We ran DFT (r2SCAN) on monoclinic RbBa₂(N₃)₅ [P2/c] and found that its rms displacement along one axis at 0 K (Rb) is 0.056 Å, its rms displacement along one axis at 0 K (Ba) is 0.042 Å and its rms displacement along one axis at 0 K (N) is 0.075 Å.

When Nb2Ru3Sn2 [R3m] is calculated with DFT (r2SCAN), the rms displacement along one axis at 0 K (Nb) is 0.033 Å, the rms displacement along one axis at 0 K (Ru) is 0.032 Å and the rms displacement along one axis at 0 K (Sn) is 0.032 Å.

When Sr2ZnAs2 [Cmc21] is calculated with r2SCAN+rVV10, the rms displacement along one axis at 0 K (Sr) is 0.044 Å, the rms displacement along one axis at 0 K (Zn) is 0.050 Å and the rms displacement along one axis at 0 K (As) is 0.043 Å.

We ran DFT (r2SCAN) on tetragonal Gd₂O₂Te (gadolinium oxytelluride) [I4/mmm] and found that its rms displacement along one axis at 0 K (Gd) is 0.032 Å, its rms displacement along one axis at 0 K (O) is 0.054 Å and its rms displacement along one axis at 0 K (Te) is 0.042 Å.

When monoclinic Cu₂(AsO₄)Cl [P2₁/m] is calculated with DFT (r2SCAN), the rms displacement along one axis at 0 K (Cu) is 0.045 Å, the rms displacement along one axis at 0 K (As) is 0.036 Å, the rms displacement along one axis at 0 K (O) is 0.061 Å and the rms displacement along one axis at 0 K (Cl) is 0.055 Å.

We ran r2SCAN+rVV10 on orthorhombic CsSmCdTe₃ [Cmcm] and found that its rms displacement along one axis at 0 K (Cs) is 0.052 Å, its rms displacement along one axis at 0 K (Sm) is 0.040 Å, its rms displacement along one axis at 0 K (Cd) is 0.046 Å and its rms displacement along one axis at 0 K (Te) is 0.042 Å.

We ran DFT (r2SCAN) on monoclinic Y₂ZnO₄ [C2/m] and found that its rms displacement along one axis at 0 K (Y) is 0.035 Å, its rms displacement along one axis at 0 K (Zn) is 0.050 Å and its rms displacement along one axis at 0 K (O) is 0.056 Å.

We ran r2SCAN+U on triclinic CuCo₂(AsO₄)₂ [P-1] and found that its rms displacement along one axis at 0 K (Cu) is 0.042 Å, its rms displacement along one axis at 0 K (Co) is 0.043 Å, its rms displacement along one axis at 0 K (As) is 0.035 Å and its rms displacement along one axis at 0 K (O) is 0.058 Å.

When cubic Y₂Ni₂O₇ [Fd-3m] is calculated with r2SCAN+U, the rms displacement along one axis at 0 K (Y) is 0.036 Å, the rms displacement along one axis at 0 K (Ni) is 0.032 Å and the rms displacement along one axis at 0 K (O) is 0.051 Å.

When cubic NiCo₅S₈ [F-43m] is calculated with DFT (r2SCAN), the rms displacement along one axis at 0 K (Ni) is 0.042 Å, the rms displacement along one axis at 0 K (Co) is 0.039 Å and the rms displacement along one axis at 0 K (S) is 0.045 Å.

When double perovskite NaNd₂IrO₆ is calculated with DFT (r2SCAN), the rms displacement along one axis at 0 K (Na) is 0.055 Å, the rms displacement along one axis at 0 K (Nd) is 0.034 Å, the rms displacement along one axis at 0 K (Ir) is 0.026 Å and the rms displacement along one axis at 0 K (O) is 0.057 Å.

We ran DFT (r2SCAN) on rhombohedral NiTi₃S₆ [R-3] and found that its rms displacement along one axis at 0 K (Ni) is 0.048 Å, its rms displacement along one axis at 0 K (Ti) is 0.046 Å and its rms displacement along one axis at 0 K (S) is 0.047 Å.

We ran r2SCAN+rVV10 on trigonal SnSb₄Se₇ [P-3m1] and found that its rms displacement along one axis at 0 K (Sn) is 0.045 Å, its rms displacement along one axis at 0 K (Sb) is 0.046 Å and its rms displacement along one axis at 0 K (Se) is 0.046 Å.

We ran r2SCAN+U+rVV10 on rhombohedral NiBr₂ (nickelous bromide) [R-3m] and found that its rms displacement along one axis at 0 K (Ni) is 0.046 Å and its rms displacement along one axis at 0 K (Br) is 0.045 Å.

When orthorhombic Mn₃B₄ [Immm] is calculated with DFT (r2SCAN), the rms displacement along one axis at 0 K (Mn) is 0.036 Å and the rms displacement along one axis at 0 K (B) is 0.053 Å.

When Ti₄GeC₃ MAX phase is calculated with DFT (r2SCAN), the rms displacement along one axis at 0 K (Ti) is 0.036 Å, the rms displacement along one axis at 0 K (Ge) is 0.043 Å and the rms displacement along one axis at 0 K (C) is 0.050 Å.